Simulation summary

compound, symmetry, system, theory, remark, result
orthorhombic calcium fluoride, -, copper interstitial, DFT-HSE06, further charges may be stable, charge-state transition level (+2/+1) referenced to the VBM 3.69 eV; charge-state transition level (+2/+1) under the CBM 6.33 eV; charge-state transition level (+1/-1) referenced to the VBM 7.12 eV; charge-state transition level (+1/-1) under the CBM 2.89 eV
GeAsTe, No. 52, -, r2SCAN+rVV10 shifted to the HSE06 gap, -, calculated blueshift of the absorption onset from the bandgap 0.18 eV; energy at which direct absorption first reaches 10 per micrometre 2.33 eV; α_dir(589 nm) 7.7 per μm; limiting efficiency of a 0.5-micrometre-thick solar cell based on the direct absorption spectrum 25.1 %
lithium europium iridium oxide (LiEu₂IrO₆), No. 14, -, DFT-r2SCAN, -, plasma energy 0.57 eV; Fermi-surface rms average of v_F 0.47 ×10⁵ m/s; ρλ 82.5 ×10⁻¹⁶ Ω m²; lowest plasma frequency ω_p 0.39 eV; Drude plasma energy (maximum over directions) 0.71 eV; ρ_0λ along the best axis 59.7 ×10⁻¹⁶ Ω m²
La₄O₄Se₂S(100), No. 38, "outermost layer half a layer of LaO, subsurface Se, from the bulk band edges", DFT-HSE06, -, surface electron affinity (EA) 2.6 eV
thallium iron fluoride (TlFeF₆), No. 163, -, r2SCAN+U, -, occupation n_2p per F atom 5.6; band center ε_2p − E_VBM of occupied F states -2.11 eV
Zr-Cu-Ga compound Zr₃Cu₆Ga₅, No. 71, -, DFT-r2SCAN, -, reflectance at a wavelength of 450 nm 44 %; reflectance at a wavelength of 550 nm 51 %; reflectance at a wavelength of 633 nm 53 %; reflectance at a wavelength of 650 nm 53 %
Mg-Sc-Rh compound MgScRh, No. 107, -, PET-OMat-S (machine-learned potential), -, VRH shear modulus G 38.91 GPa; VRH Young's modulus 99.15 GPa; stiffness matrix element C11 141.3 GPa; stiffness matrix element C12 59.62 GPa; stiffness matrix element C13 56.81 GPa; stiffness matrix element C33 72.31 GPa
La-Pd-Ag compound La₅PdAg₄, No. 123, -, DFT-r2SCAN, -, spectral extent of optical hyperbolicity 0.00 eV; mean imaginary part of the interband dielectric function from 800 to 2500 nm 21
La₃NTe, No. 194, -, r2SCAN+rVV10, -, incompressibility 64 GPa
Na2SrMg2Ge2, R-3m, -, HSE06+D3, -, calculated smallest direct gap 0.59 eV; volumetric mass density 3.31 g/cm3; energy relative to competing phases 38 meV per atom
zinc beryllium selenide (ZnBeSe₂), No. 122, nitrogen incorporated on the selenium sublattice, DFT-HSE06, -, charge-state transition level (+1/0) referenced to the VBM 0.07 eV; charge-state transition level (+1/0) under the CBM 3.54 eV; charge-state transition level (0/-1) referenced to the VBM 0.10 eV; charge-state transition level (0/-1) under the CBM 3.51 eV
La-Ag-Ga compound LaAg₈Ga₄, No. 139, -, DFT-r2SCAN, -, imaginary part of the dielectric constant due to interband transitions at 3 eV 8.3; imaginary part of the dielectric constant due to interband transitions at 5 eV 4.8
Ni2Fe2Co3, Cm, -, SevenNet-l3i5 (machine-learned potential), -, V/N 11 A^3/atom
monolayer WSSe (S side down)/Ti(0001) interface, -, -, r2SCAN+rVV10 with HSE06 band edges, "the sheet didn't stay whole; this method failed a lab check: a barrier's change between two contacts, against spectra", Φ_Bn 0.744 eV; Φ_Bp 1.19 eV
Zr-Mo-Ga compound ZrMoGa, No. 74, -, DFT-r2SCAN, -, imaginary part of the dielectric constant due to interband transitions at 0.5 eV 56; imaginary part of the dielectric constant due to interband transitions at 0.75 eV 36; imaginary part of the dielectric constant due to interband transitions at 1 eV 33; imaginary part of the dielectric constant due to interband transitions at 1.25 eV 35; imaginary part of the dielectric constant due to interband transitions at 1.5 eV 34; imaginary part of the dielectric constant due to interband transitions at 2 eV 26
Co-Ni compound CoNi, No. 166, -, DFT-r2SCAN, -, V_zz(Co) 2.94 ×10²¹ V/m²; Co quadrupolar asymmetry parameter η_Q 0.00; Co NQCC (absolute value) 29.9 MHz; highest pure quadrupole resonance frequency of cobalt 6.41 MHz; V_zz(Ni) -0.06 ×10²¹ V/m²; Ni quadrupolar asymmetry parameter η_Q 0.00